Calculated properties

crystal & method & remark & result \\
\hline
PtSeTe/WS$_{2}$ heterobilayer & r2SCAN+rVV10 with HSE06 band edges & this method failed a lab check: barrier for holes & valence band offset ΔE$_{v}$ (positive if lower in PtSeTe) -0.954 eV \\
MoTe2 on MoSi2N4 & r2SCAN+rVV10 with HSE06 band edges & this method failed a lab check: barrier for holes & valence band offset ΔE$_{v}$ (positive if lower in MoTe$_{2}$) -0.956 eV \\
WSSe/In2Se3-tet heterobilayer & r2SCAN+rVV10 with HSE06 band edges & this method failed a lab check: barrier for holes & valence band offset ΔE$_{v}$ (positive if lower in WSSe) -0.245 eV \\
MoTeS/GaS heterobilayer & r2SCAN+rVV10 with HSE06 band edges & this method failed a lab check: barrier for holes & valence band offset ΔE$_{v}$ (positive if lower in MoTeS) -0.601 eV \\
Bi$_{2}$Te$_{2}$Se/phosphorene heterobilayer & r2SCAN+rVV10 with HSE06 band edges & this method failed a lab check: barrier for holes & valence band offset ΔE$_{v}$ (positive if lower in Bi$_{2}$Te$_{2}$Se) 0.277 eV \\
CdI$_{2}$/SnS$_{2}$ heterobilayer & r2SCAN+rVV10 with HSE06 band edges & this method failed a lab check: barrier for holes & valence band offset ΔE$_{v}$ (positive if lower in CdI$_{2}$) -0.708 eV \\
ZrS3 on In2Se3-tet & r2SCAN+rVV10 with HSE06 band edges & this method failed a lab check: barrier for holes & valence band offset ΔE$_{v}$ (positive if lower in ZrS$_{3}$) 1.11 eV \\
HfNI/MoSe$_{2}$ heterobilayer & r2SCAN+rVV10 with HSE06 band edges & this method failed a lab check: barrier for holes & valence band offset ΔE$_{v}$ (positive if lower in HfNI) -0.379 eV \\
MoSTe/PdSe$_{2}$ heterobilayer & r2SCAN+rVV10 with HSE06 band edges & this method failed a lab check: barrier for holes & valence band offset ΔE$_{v}$ (positive if lower in MoSTe) -1.111 eV \\
arsenene on PtO2 & r2SCAN+rVV10 with HSE06 band edges & this method failed a lab check: barrier for holes & valence band offset ΔE$_{v}$ (positive if lower in arsenene) -2.277 eV \\
GaSe/WTeS heterobilayer & r2SCAN+rVV10 with HSE06 band edges & this method failed a lab check: barrier for holes & valence band offset ΔE$_{v}$ (positive if lower in GaSe) 0.312 eV \\